DFT results

DFT-r2SCAN gives tetragonal Zr2FePd9 in P4/mmm, tetragonal (remark: metallic, and in good metals electrons carry most of the heat) a Pugh's ratio B/G of 2.20, a longitudinal elastic wave velocity (vl) of 5.27 km s⁻¹, a transverse acoustic velocity of 2.80 km s⁻¹, a Debye velocity of 3.13 km s⁻¹, a Debye temperature θD of 374 K and a lower limit of lattice thermal conductivity of 0.97 W m-1 K-1.
DFT-r2SCAN gives monoclinic Mn2TiS4 in C2/m, monoclinic a Pugh's ratio B/G of 2.06, a longitudinal elastic wave velocity (vl) of 5.53 km s⁻¹, a transverse acoustic velocity of 3.00 km s⁻¹, a Debye velocity of 3.35 km s⁻¹, a Debye temperature θD of 381 K and a lower limit of lattice thermal conductivity of 0.94 W m-1 K-1.
r2SCAN+rVV10 gives C4H12Cl4Se2Te in P21/c a Pugh's ratio B/G of 2.24, a longitudinal elastic wave velocity (vl) of 2.72 km s⁻¹, a transverse acoustic velocity of 1.44 km s⁻¹, a Debye velocity of 1.61 km s⁻¹, a Debye temperature θD of 199 K and a lower limit of lattice thermal conductivity of 0.54 W m-1 K-1.
DFT-r2SCAN predicts that tetragonal ZnHfN2 in I-42d, tetragonal has a Pugh's ratio B/G of 2.93, a longitudinal elastic wave velocity (vl) of 5.17 km s⁻¹, a transverse acoustic velocity of 2.50 km s⁻¹, a Debye velocity of 2.81 km s⁻¹, a Debye temperature θD of 352 K and a lower limit of lattice thermal conductivity of 1.0 W m-1 K-1.
DFT-r2SCAN gives cubic Li15Au4 in I-43d, cubic (remark: metallic, and in good metals electrons carry most of the heat) a Pugh's ratio B/G of 2.22, a longitudinal elastic wave velocity (vl) of 3.16 km s⁻¹, a transverse acoustic velocity of 1.67 km s⁻¹, a Debye velocity of 1.87 km s⁻¹, a Debye temperature θD of 219 K and a lower limit of lattice thermal conductivity of 0.56 W m-1 K-1.
DFT-r2SCAN gives Ba2Sr3In4 in P-3m1 (remark: metallic, and in good metals electrons carry most of the heat) a Pugh's ratio B/G of 2.51, a longitudinal elastic wave velocity (vl) of 2.72 km s⁻¹, a transverse acoustic velocity of 1.39 km s⁻¹, a Debye velocity of 1.55 km s⁻¹, a Debye temperature θD of 137 K and a lower limit of lattice thermal conductivity of 0.27 W m-1 K-1.
DFT-r2SCAN predicts that tetragonal ThNCl in P4/nmm, tetragonal has a Pugh's ratio B/G of 1.99, a longitudinal elastic wave velocity (vl) of 4.32 km s⁻¹, a transverse acoustic velocity of 2.37 km s⁻¹, a Debye velocity of 2.64 km s⁻¹, a Debye temperature θD of 292 K and a lower limit of lattice thermal conductivity of 0.69 W m-1 K-1.
r2SCAN+rVV10 gives monoclinic C22H27Cl2NPb in C2, monoclinic a Pugh's ratio B/G of 2.27, a longitudinal elastic wave velocity (vl) of 3.35 km s⁻¹, a transverse acoustic velocity of 1.77 km s⁻¹, a Debye velocity of 1.97 km s⁻¹, a Debye temperature θD of 273 K and a lower limit of lattice thermal conductivity of 0.82 W m-1 K-1.
DFT-r2SCAN predicts that tetragonal Ti3Fe2Zn in P4/mmm, tetragonal (remark: metallic, and in good metals electrons carry most of the heat) has a Pugh's ratio B/G of 1.75, a longitudinal elastic wave velocity (vl) of 5.76 km s⁻¹, a transverse acoustic velocity of 3.28 km s⁻¹, a Debye velocity of 3.64 km s⁻¹, a Debye temperature θD of 450 K and a lower limit of lattice thermal conductivity of 1.2 W m-1 K-1.
DFT-r2SCAN predicts that Nb6AuIn in Pm-3 (remark: metallic, and in good metals electrons carry most of the heat) has a Pugh's ratio B/G of 3.74, a longitudinal elastic wave velocity (vl) of 4.93 km s⁻¹, a transverse acoustic velocity of 2.19 km s⁻¹, a Debye velocity of 2.47 km s⁻¹, a Debye temperature θD of 280 K and a lower limit of lattice thermal conductivity of 0.75 W m-1 K-1.
DFT-r2SCAN predicts that tetragonal ThCo2P2 in P4/nmm, tetragonal (remark: metallic, and in good metals electrons carry most of the heat) has a Pugh's ratio B/G of 1.72, a longitudinal elastic wave velocity (vl) of 5.86 km s⁻¹, a transverse acoustic velocity of 3.35 km s⁻¹, a Debye velocity of 3.73 km s⁻¹, a Debye temperature θD of 453 K and a lower limit of lattice thermal conductivity of 1.2 W m-1 K-1.
DFT-r2SCAN gives Zr4SnC3 in P63/mmc (remark: metallic, and in good metals electrons carry most of the heat) a Pugh's ratio B/G of 1.43, a longitudinal elastic wave velocity (vl) of 6.89 km s⁻¹, a transverse acoustic velocity of 4.15 km s⁻¹, a Debye velocity of 4.59 km s⁻¹, a Debye temperature θD of 547 K and a lower limit of lattice thermal conductivity of 1.4 W m-1 K-1.
r2SCAN+U predicts that monoclinic SrLaFeRuO6 in Pc, monoclinic has a Pugh's ratio B/G of 2.39, a longitudinal elastic wave velocity (vl) of 6.51 km s⁻¹, a transverse acoustic velocity of 3.38 km s⁻¹, a Debye velocity of 3.78 km s⁻¹, a Debye temperature θD of 489 K and a lower limit of lattice thermal conductivity of 1.4 W m-1 K-1.
r2SCAN+rVV10 gives monoclinic Bi3Se4Br in C2/m, monoclinic a Pugh's ratio B/G of 2.13, a longitudinal elastic wave velocity (vl) of 2.76 km s⁻¹, a transverse acoustic velocity of 1.48 km s⁻¹, a Debye velocity of 1.66 km s⁻¹, a Debye temperature θD of 161 K and a lower limit of lattice thermal conductivity of 0.34 W m-1 K-1.
DFT-r2SCAN gives rhombohedral La2IrAu in R-3m, rhombohedral (remark: metallic, and in good metals electrons carry most of the heat) a Pugh's ratio B/G of 2.51, a longitudinal elastic wave velocity (vl) of 3.18 km s⁻¹, a transverse acoustic velocity of 1.62 km s⁻¹, a Debye velocity of 1.82 km s⁻¹, a Debye temperature θD of 178 K and a lower limit of lattice thermal conductivity of 0.39 W m-1 K-1.
DFT-r2SCAN gives orthorhombic VMo15 in Cmmm, orthorhombic (remark: metallic, and in good metals electrons carry most of the heat) a Pugh's ratio B/G of 2.19, a longitudinal elastic wave velocity (vl) of 6.58 km s⁻¹, a transverse acoustic velocity of 3.50 km s⁻¹, a Debye velocity of 3.91 km s⁻¹, a Debye temperature θD of 467 K and a lower limit of lattice thermal conductivity of 1.2 W m-1 K-1.